1. AgB (space group I4/mmm): HSE06 unit-cell volume 114.3 Å³, number of formula units Z 4
2. Mg4SSe3 (space group Amm2): TM unit cell volume (16 atoms) 399.7 Å³, volume per atom 24.98 Å³
3. Na2PdP (space group P6_3/mmc): r2SCAN unit cell volume (Z = 2) 156.5 Å³
4. Hf2P (space group P-62m): SevenNet-0 (machine-learned potential) unit cell volume (Z = 3) 162.3 Å³
5. Ba2TiSnO6 (space group Pmm2): PBE unit cell volume (Z = 1) 140.8 Å³
6. CoMoN2 (space group R3m): r2SCAN cell volume (hexagonal axes, Z = 3) 114.5 Å³
7. Hf4CoAg (space group P4/mmm): r2SCAN conventional cell volume (Z = 1) 114.8 Å³
8. Sr2CaS3 (space group P-3m1): PBEsol cell volume 151.4 Å³, number of atoms in the cell 6
9. C12H12NaO12Yb (space group C222_1): r2SCAN+rVV10 volume of the unit cell 1499 Å³, number of formula units Z 4, volume per atom 9.860 Å³
10. PdS (space group P4_2/mmc): r2SCAN+rVV10 unit cell volume 74.40 Å³, number of formula units Z 2
11. CaMg4In5 (space group P4/m): r2SCAN volume of the conventional unit cell 236.9 Å³, number of atoms in the cell 10, volume per atom 23.69 Å³
12. SrCu4O3 (space group Cm): r2SCAN volume of the conventional unit cell 441.6 Å³, number of formula units Z 4, volume per atom 13.80 Å³
13. La4Cu2O4(SO4)Se2 (space group Ccce): r2SCAN cell volume (Z = 4) 1087 Å³
14. ZrTiSe2H2Br2 (space group R3m): rev-vdW-DF2 unit cell volume (hexagonal axes) 429.6 Å³, number of atoms in the cell 24
15. Cs2KMoCl6 (space group Fm-3m): HSE06 unit cell volume (Z = 4) 1302 Å³
16. CeHg2F8 (space group I-42m): r2SCAN cell volume 338.4 Å³, number of formula units Z 2
17. Ta2Nb3Re5 (space group P4/mmm): r2SCAN cell volume 162.1 Å³, number of formula units Z 1
18. WSe3 (space group P6/mmm): PBEsol cell volume V 381.5 Å³, number of formula units Z 3
19. TiV2TaC4 (space group R3m): SOGGA11 cell volume V (hexagonal axes) 243.2 Å³, number of formula units Z 3
20. LiVS3 (space group R3c): PBE cell volume (hexagonal axes) 531.0 Å³, number of atoms in the cell 30
21. CaPAsO6 (space group P312): r2SCAN cell volume (Z = 1) 97.19 Å³
22. Ca2Hf2SiCl5 (space group Immm): PBEsol volume of the unit cell (Z = 2) 444.1 Å³
23. KNbS2 (space group P6_3/mmc): PBEsol volume of the unit cell 156.2 Å³, number of formula units Z 2
24. CoOs2Au2Al4 (space group I4mm): r2SCAN conventional cell volume (18 atoms) 251.8 Å³